DFT results

formula, space group, theory, volume of the conventional unit cell [Å³], number of atoms in the cell
zinc-blende CdS, F-43m, r2SCAN+rVV10, 201.1, 8